DFT results

Calculations on HfTiZr6 in Cmmm, #65 with PBEsol yield a lowest optical phonon frequency at Γ (imaginary shown as negative) of -105.8 cm^-1. With r²SCAN, we obtain for β′-As2Te3 an Eg (r2SCAN, no SOC) of 0.41 eV. Experimentally, As2Te3 (monoclinic, C2/m) has a band gap of 1.0 eV (0 K). Calculations on fluorine at the oxygen position paired with an oxygen vacancy in wurtzite BeO with HSE06 (remark: F_O–v_O(-2) has rearranged away from the named sites) yield a transition level ε(-/2-) measured from the VBM of 8.34 eV and a transition level ε(-/2-) measured down from the CBM of 1.23 eV. With AM05, we obtain for LuCuOS in Cmme, #67 an electron effective mass of 0.58 mₑ. With r2SCAN+SOC, we obtain for PbS2 in I4/mcm (remark: The undoped crystal's own electrons and holes change the coefficient by 10 μV/K or more up to 10¹⁸ per cm³ at 300 K, up to 10¹⁹ at 600 K and up to 10¹⁹ at 900 K, and the second set's often at heavier doping and lower temperature too. Those values, of which some even have their sign reversed, hang on the gap, and on giving electrons and holes the same relaxation time. r2SCAN usually makes a gap too narrow. HSE06 gives these bands a gap of 0.25 eV) a σa/τ (undoped, 300 K) of 0.45 ×10¹⁸ per Ω m s, a σa/τ (undoped, 600 K) of 1.6 ×10¹⁸ per Ω m s, a σa/τ (undoped, 900 K) of 3.3 ×10¹⁸ per Ω m s, a c-axis electrical conductivity per relaxation time σ/τ of the undoped material at 300 K of 0.55 ×10¹⁸ per Ω m s, a c-axis electrical conductivity per relaxation time σ/τ of the undoped material at 600 K of 2.1 ×10¹⁸ per Ω m s and a c-axis electrical conductivity per relaxation time σ/τ of the undoped material at 900 K of 4.0 ×10¹⁸ per Ω m s. Calculations on tungsten at the yttrium position in yttrium aluminum garnet (Y3Al5O12) with DD-RSH-CAM yield a transition level ε(3+/2+) measured from the VBM of 2.13 eV, a transition level ε(3+/2+) measured down from the CBM of 6.01 eV, a transition level ε(2+/+) measured from the VBM of 3.69 eV, a transition level ε(2+/+) measured down from the CBM of 4.45 eV, a transition level ε(+/0) measured from the VBM of 5.69 eV and a transition level ε(+/0) measured down from the CBM of 2.46 eV. Calculations on ScAgIn2 in Pm-3m with r²SCAN yield a formation energy from the elements of -0.25 eV per atom. With HSE06, we obtain for a magnesium interstitial in a-O-Ga (40 at.% Ga, balance O) (remark: this method missed its lab check; a learned potential made the glass; only 2 of 6 sites gave a value) a site-to-site standard deviation of the vertical transition level (0 → +1) relative to the valence band maximum of 0.33 eV. Calculations on VAlB in Cmcm, #63 with r²SCAN yield a total magnetic moment per atom of 0.08 μ_B/atom. With r2SCAN with HSE06 band edges, we obtain for Tm on Mg's site in Mg3SeS2 in Immm (site 4i at 0 0 0.33, in the growth that favours it most) (remark: further charges may be stable) a defect formation energy at mid-gap of -0.68 eV. Calculations on Zr6IrBi2 in P-62m, #189 with r²SCAN yield a stiffness coefficient c11 of 195 GPa, a stiffness coefficient c12 of 91.1 GPa, a stiffness coefficient c13 of 76.5 GPa, a stiffness coefficient c33 of 183 GPa and a stiffness coefficient c44 of 75.1 GPa. With r²SCAN, we obtain for Pd3Ag8 in C2/m an unscreened Drude ħω_p of 6.54 eV, a minimum unscreened ħω_p over polarizations of 6.10 eV, a quasi-static Q_LSPR (−ε1/ε2) at 633 nm of 0.67, a solar energy absorption of an opaque layer of 29 %, a luminous transmittance of a 10 nm thick film of 38 % and a hyperbolic window width of 0.00 eV.